First-principles data

[DFT (r2SCAN)] B19 MoRh (Pmma, no. 51): net moment per formula unit = 0.00 μB
[r2SCAN+rVV10] C14 Mo2Co3Si (remark: the magnetic order is undecided): net moment per formula unit = 0.51 μB
[BEEF-vdW] CuCo4 (I4/m, no. 87): net moment per formula unit = 6.44 μB
[DFT (r2SCAN)] Zr3TlC (Cmcm, no. 63): net moment per formula unit = 0.00 μB
[DFT (PBEsol)] Nd2Co3Al9 (Cmcm, no. 63) (remark: 4f moments left out): net moment per formula unit = 0.00 μB
[DFT (r2SCAN)] Fe2Pd9In (P4/mmm): net moment per formula unit = 8.91 μB
[r2SCAN+rVV10] CaPtTeO6 (P312, no. 149): net moment per formula unit = 0.00 μB
[DFT (r2SCAN)] Mn2Nb5O4 (I4/mmm, no. 139): net moment per formula unit = 0.00 μB
[r2SCAN+rVV10] Sn2IF3 (Cmcm, no. 63): net moment per formula unit = 0.00 μB
[optB88-vdW] VBr3 (R-3, no. 148) (remark: other calculations of this phase find no net moment): net moment per formula unit = 2.0 μB
[DFT (r2SCAN)] PrNi2Sb2 (P4/nmm) (remark: 4f moments left out): net moment per formula unit = 0.00 μB
[DFT (r2SCAN)] SrW2Ni (P21/m) (remark: the magnetic order is undecided): net moment per formula unit = 0.00 μB
[DFT (r2SCAN)] La2O3 (R-3m, no. 166): net moment per formula unit = 0.00 μB
[DFT (PBEsol)] MnNiGe (F-43m, no. 216): net moment per formula unit = 3.0 μB
[DFT (r2SCAN)] SrFe2O6 (P-31m, no. 162): net moment per formula unit = 0.00 μB
[DFT (r2SCAN)] 6H-perovskite Ba3ZnRu2O9: net moment per formula unit = 0.00 μB
[DFT (r2SCAN)] Pt4Sn6Bi3Sb3 (R3, no. 146): net moment per formula unit = 0.00 μB
[DFT (PBEsol)] MoN (Pm-3m, no. 221): net moment per formula unit = 0.00 μB
[DFT (r2SCAN)] K5InO4 (Pmmn, no. 59): net moment per formula unit = 0.00 μB
[DFT (PBEsol)] CaAg2CuF8 (I-4) (remark: another spin order may be lower): net moment per formula unit = 0.53 μB
[DFT (r2SCAN)] La4Zn2N (C2/m, no. 12) (remark: the magnetic order is undecided): net moment per formula unit = 0.00 μB
[DFT (PBEsol)] ScZrTc2 (Fm-3m, no. 225): net moment per formula unit = 0.00 μB
[v2-sregTM] rutile VO2 (P4_2/mnm, no. 136): net moment per formula unit = 1.00 μB
[DFT (PBEsol)] LiMnIrO6 (P-31m, no. 162) (remark: another spin order may be lower): net moment per formula unit = 1.97 μB
[r2SCAN+rVV10] Cu2Ge2MoTe5 (P-1, no. 2): net moment per formula unit = 0.00 μB
[PBE+U] Sr3MgV2O9 (P-3m1, no. 164): net moment per formula unit = 0.00 μB
[DFT (r2SCAN)] BaGaH5 (P6_3mc, no. 186): net moment per formula unit = 0.00 μB
[DFT-LDA] CoFe (Cmme, no. 67) (remark: another spin order may be lower): net moment per formula unit = 4.10 μB
[DFT (r2SCAN)] Tl3In5Se8 (P422): net moment per formula unit = 0.00 μB
[hybrid DFT (HSE06)] Zn7In8SnP8S8 (P1, no. 1): net moment per formula unit = 0.00 μB
[hybrid DFT (HSE06)] NaNb3O6 (Immm, no. 71): net moment per formula unit = 0.00 μB
[hybrid DFT (HSE06)] Ba7SrTi8O24 (I4mm, no. 107): net moment per formula unit = 0.00 μB